Simulation summary

YSc2IO8 (space group Cmmm); r²SCAN; electron effective mass m_n* (density of states) 0.84 m0; effective density of states in the conduction band at 300 K 1.9e+19 cm^-3; energy offset of the second conduction band from the first 2.74 eV; hole mass 1.1 m0; density-of-states mass m_d* for holes 4.9 m0; N_v at 300 K 2.7e+20 cm^-3
Li2MgSi (space group P-43m), p-type carriers; HSE06 + spin-orbit coupling; thermoelectric power at 600 K and a carrier density of 1e+18 cm⁻³ 338 uV/K; thermoelectric power at 600 K and a carrier density of 1e+19 cm⁻³ 446 uV/K; thermoelectric power at 600 K and a carrier density of 1e+20 cm⁻³ 261 uV/K; thermoelectric power at 600 K and a carrier density of 1e+21 cm⁻³ 88 uV/K
hexagonal perovskite Ba5Ta4O15, Mo_Ta defect, Wyckoff site 2c, atomic coordinates 0, 0, 0.31; r2SCAN with HSE06 band edges; zero-phonon energy for hole capture at a centre of charge 0 3.54 eV; relaxation energy for hole capture in charge state 0 0.95 eV; average vibrational quantum for hole capture by a center of charge 0 80 meV; lower limit of the Huang-Rhys parameter for hole capture at q = 0 11.8; classical hole capture barrier from the configuration coordinate diagram (initial charge 0) 1.78 eV; peak emission energy E_em for hole capture at charge 0 (if radiative) 2.60 eV
La3BO3N2 (space group Pnma), C_O defect, 4c site (0.4, 0.25, 0.42), most favorable growth conditions for this defect; r2SCAN with HSE06 band edges; E_form (E_F at midgap) 1.92 eV
NbNi4Pd (space group F-43m); r²SCAN; shear elastic modulus 115 GPa; modulus of elasticity in tension 295 GPa; Poisson ratio (ν) 0.29; density ρ 9.90 g cm⁻³; bulk modulus 232 GPa; universal anisotropy index A^U 0.03
Y4Ti3GeO14 (space group R-3m); r²SCAN; conduction-band effective mass parallel to the ab plane 2.4 m0; electron mass parallel to the c-axis 1.9 m0
Y15C19 (space group P4/mnc); r²SCAN; average QTAIM charge of Y 1.81 e; average QTAIM charge of C -1.43 e
CaCuGe3 (space group C2/m); r²SCAN; interband imaginary permittivity ε″ at 0.5 eV 62; interband imaginary permittivity ε″ at 0.75 eV 39; interband imaginary permittivity ε″ at 1 eV 32; interband imaginary permittivity ε″ at 1.25 eV 26; interband imaginary permittivity ε″ at 1.5 eV 21; interband imaginary permittivity ε″ at 2 eV 21
CaLa2Mn3O9 (space group P-3c1); r2SCAN+U; abs(C_Q) for La 29.2 MHz; highest pure quadrupole resonance frequency of lanthanum 6.26 MHz
CsNa2BN2 (space group I4/mmm); HSE; calculated energy gap 3.57 eV
BaSrSi3O8 (space group P21/c); r²SCAN; net magnetic moment μ 0.00 μB per atom
TlGeSbBr6 (space group P312), (11-20) surface plane, 10.7 Å thick film; HSE; mean NN distance 2.724 angstrom; extent of the slab's atomic coordinates along the surface normal 9.940 angstrom; minimum distance between any two atoms 2.471 angstrom
CoF2(100) covered by CoSi2(111); r2SCAN+rVV10; shortest interfacial contact distance 1.66 angstrom; interface dipole Δ -0.09 eV
CaHfO3 (calcium hafnate) (space group R-3); r²SCAN; EFG V_zz (Ca) 0.79 ×10²¹ V/m²; Ca-site field-gradient asymmetry parameter 0.00; abs(C_Q) for Ca 0.779 MHz; highest pure quadrupole resonance frequency of calcium 0.167 MHz; EFG V_zz (Hf) 9.84 ×10²¹ V/m²; Hf-site field-gradient asymmetry parameter 0.00
IrCu3 (space group R-3m); r²SCAN; net magnetic moment μ 0.00 μB per atom
Hf2Pd on β-Ga2O3(001); r²SCAN; areal energy density of the interface -3.94 J m-2
MnCr2S4 (manganese thiochromite) (space group C2/m), for T = 300 K; r²SCAN; 50% quantile of the κ_L-weighted phonon frequency distribution 76 cm-1; 90% quantile of the κ_L-weighted phonon frequency distribution 183 cm-1
HfZrCS (space group P-6m2), F_S defect (next to 6 Hf), 1-in-8 replacement; r²SCAN; a-axis lattice constant 3.395 angstrom; c 12.09 angstrom; average of the 6 shortest interatomic distances from the doping site 2.687 angstrom; ΔV_atom/V_atom -0.742 %
K2NaNpF6 (space group P21/c), 237Np Mössbauer spectroscopy; r²SCAN; chemical isomer shift of neptunium with respect to NpAl2 34 mm/s
single-layer MoSi2N4 on a NiAl(110) electrode; r2SCAN+rVV10; unrelaxed work of adhesion 0.327 J m-2; interlayer distance 3.61 angstrom; contact work function 4.90 eV; vacuum level shift on adding the 2D layer -0.389 eV
Hg5ZnSe5Te (space group P3), (0001) plane strained biaxially by +1%; r2SCAN50; calculated energy gap 2.41 eV
PtCuAl4 (space group P4/mmm); r²SCAN; free-carrier plasma energy without interband screening 7.62 eV; minimum unscreened ħω_p over polarizations 7.32 eV; position of the lowest plasmon resonance 2.56 eV; transparency bandwidth above the plasmon resonance 0.00 eV; −ε′/ε″ (633 nm) 2.6; solar absorptance of an opaque sample 24 %
C20H6F10N2 (space group P-1); r2SCAN+rVV10; elastic stiffness C11 31.0 GPa; elastic stiffness C12 12.1 GPa; elastic stiffness C13 14.8 GPa; elastic stiffness C22 37.3 GPa; elastic stiffness C23 10.2 GPa; elastic stiffness C33 19.2 GPa
Zr4Rh3Cu (space group Pmmm); r²SCAN; reflectivity (450 nm) 32 %; reflectivity (550 nm) 49 %; reflectivity (633 nm) 62 %; reflectivity (650 nm) 64 %